Calculated properties

When holes in BiLa₃O₇ (Cmcm) is calculated with HSE06+SOC, the Seebeck coefficient at 900 K (doping 1e+18 per cm³) is 774 μV/K, the Seebeck coefficient at 900 K (doping 1e+19 per cm³) is 576 μV/K, the Seebeck coefficient at 900 K (doping 1e+20 per cm³) is 378 μV/K and the Seebeck coefficient at 900 K (doping 1e+21 per cm³) is 185 μV/K. When holes in Ga₂InAs₃ (Cc) is calculated with HSE06+SOC, the Seebeck coefficient at 900 K (doping 1e+18 per cm³) is 605 μV/K, the Seebeck coefficient at 900 K (doping 1e+19 per cm³) is 420 μV/K, the Seebeck coefficient at 900 K (doping 1e+20 per cm³) is 236 μV/K and the Seebeck coefficient at 900 K (doping 1e+21 per cm³) is 101 μV/K. When holes in L12 TiPt3 (Pm-3m) is calculated with HSE06+SOC, the Seebeck coefficient at 900 K (doping 1e+18 per cm³) is -32 μV/K, the Seebeck coefficient at 900 K (doping 1e+19 per cm³) is -32 μV/K, the Seebeck coefficient at 900 K (doping 1e+20 per cm³) is -30 μV/K and the Seebeck coefficient at 900 K (doping 1e+21 per cm³) is 3 μV/K. When holes in Bi₂MgCa₂ (Cmc2₁) is calculated with HSE06+SOC, the Seebeck coefficient at 900 K (doping 1e+19 per cm³) is 129 μV/K and the Seebeck coefficient at 900 K (doping 1e+20 per cm³) is 128 μV/K. When electrons as charge carriers in HgNd₂O₄ (C2/m) is calculated with HSE06 hybrid DFT, the Seebeck coefficient at 900 K (doping 1e+18 per cm³) is -660 μV/K, the Seebeck coefficient at 900 K (doping 1e+19 per cm³) is -462 μV/K, the Seebeck coefficient at 900 K (doping 1e+20 per cm³) is -265 μV/K and the Seebeck coefficient at 900 K (doping 1e+21 per cm³) is -79 μV/K. We ran HSE06+SOC on holes in Y₆TeO₁₂ (R3̄) and found that its Seebeck coefficient at 900 K (doping 1e+18 per cm³) is 849 μV/K, its Seebeck coefficient at 900 K (doping 1e+19 per cm³) is 650 μV/K, its Seebeck coefficient at 900 K (doping 1e+20 per cm³) is 452 μV/K and its Seebeck coefficient at 900 K (doping 1e+21 per cm³) is 252 μV/K. We ran r²SCAN+SOC on electrons as charge carriers in CuRbO (I4/mmm) and found that its Seebeck coefficient at 900 K (doping 1e+18 per cm³) is -623 μV/K, its Seebeck coefficient at 900 K (doping 1e+19 per cm³) is -426 μV/K, its Seebeck coefficient at 900 K (doping 1e+20 per cm³) is -237 μV/K and its Seebeck coefficient at 900 K (doping 1e+21 per cm³) is -81 μV/K. When electrons as charge carriers in MgCaS₂ (R3̄m) is calculated with r²SCAN+SOC, the Seebeck coefficient at 900 K (doping 1e+18 per cm³) is -653 μV/K, the Seebeck coefficient at 900 K (doping 1e+19 per cm³) is -455 μV/K, the Seebeck coefficient at 900 K (doping 1e+20 per cm³) is -261 μV/K and the Seebeck coefficient at 900 K (doping 1e+21 per cm³) is -99 μV/K. We ran HSE06+SOC on holes in Ga₂Ag₂GeO₆ (C2/m) and found that its Seebeck coefficient at 900 K (doping 1e+18 per cm³) is 747 μV/K, its Seebeck coefficient at 900 K (doping 1e+19 per cm³) is 548 μV/K, its Seebeck coefficient at 900 K (doping 1e+20 per cm³) is 350 μV/K and its Seebeck coefficient at 900 K (doping 1e+21 per cm³) is 155 μV/K. We ran HSE06+SOC on holes in GeNb₂O₆ (Cc) and found that its Seebeck coefficient at 900 K (doping 1e+18 per cm³) is 734 μV/K, its Seebeck coefficient at 900 K (doping 1e+19 per cm³) is 536 μV/K, its Seebeck coefficient at 900 K (doping 1e+20 per cm³) is 338 μV/K and its Seebeck coefficient at 900 K (doping 1e+21 per cm³) is 148 μV/K. We ran HSE06+SOC on holes in CaO2 (C2/c) and found that its Seebeck coefficient at 900 K (doping 1e+18 per cm³) is 858 μV/K, its Seebeck coefficient at 900 K (doping 1e+19 per cm³) is 660 μV/K, its Seebeck coefficient at 900 K (doping 1e+20 per cm³) is 461 μV/K and its Seebeck coefficient at 900 K (doping 1e+21 per cm³) is 265 μV/K. We ran r²SCAN+SOC on electrons as charge carriers in UO₂F₂ (R3̄m) (remark: The electrons are so heavy that they may hop rather than move in bands, which the calculation assumes) and found that its Seebeck coefficient at 900 K (doping 1e+18 per cm³) is -882 μV/K, its Seebeck coefficient at 900 K (doping 1e+19 per cm³) is -684 μV/K, its Seebeck coefficient at 900 K (doping 1e+20 per cm³) is -485 μV/K and its Seebeck coefficient at 900 K (doping 1e+21 per cm³) is -285 μV/K. We ran r²SCAN+SOC on holes in Al₂BaSe₄ (Cccm) and found that its Seebeck coefficient at 900 K (doping 1e+18 per cm³) is 721 μV/K, its Seebeck coefficient at 900 K (doping 1e+19 per cm³) is 522 μV/K, its Seebeck coefficient at 900 K (doping 1e+20 per cm³) is 326 μV/K and its Seebeck coefficient at 900 K (doping 1e+21 per cm³) is 142 μV/K. We ran r²SCAN+SOC on electrons as charge carriers in SnSe₂ (Fd3̄m) (remark: The undoped crystal's own electrons and holes change the coefficient by 10 μV/K or more up to 10¹⁸ per cm³ at 600 K and up to 10¹⁹ at 900 K, and the second set's often at heavier doping and lower temperature too. Those values hang on the gap, and on giving electrons and holes the same relaxation time. r2SCAN usually makes a gap too narrow. HSE06 gives these bands a gap of 0.92 eV) and found that its Seebeck coefficient at 900 K (doping 1e+18 per cm³) is -183 μV/K, its Seebeck coefficient at 900 K (doping 1e+19 per cm³) is -261 μV/K, its Seebeck coefficient at 900 K (doping 1e+20 per cm³) is -214 μV/K and its Seebeck coefficient at 900 K (doping 1e+21 per cm³) is -70 μV/K. We ran HSE06+SOC on holes in AgBaSeF (P4/nmm) and found that its Seebeck coefficient at 900 K (doping 1e+18 per cm³) is 670 μV/K, its Seebeck coefficient at 900 K (doping 1e+19 per cm³) is 472 μV/K, its Seebeck coefficient at 900 K (doping 1e+20 per cm³) is 279 μV/K and its Seebeck coefficient at 900 K (doping 1e+21 per cm³) is 116 μV/K. When electrons as charge carriers in Sc₂S₃ (P1̄) is calculated with HSE06+SOC, the Seebeck coefficient at 900 K (doping 1e+18 per cm³) is -728 μV/K, the Seebeck coefficient at 900 K (doping 1e+19 per cm³) is -530 μV/K, the Seebeck coefficient at 900 K (doping 1e+20 per cm³) is -331 μV/K and the Seebeck coefficient at 900 K (doping 1e+21 per cm³) is -138 μV/K.